crystal, space group, functional, remark, cell volume V [Å³], number of formula units Z, volume per atom [Å³]
monoclinic C₂₈H₁₆N₂, C2/c, HSE06+D3(BJ), doubtful: the cell isn't fully relaxed, 1859, 4, 10.10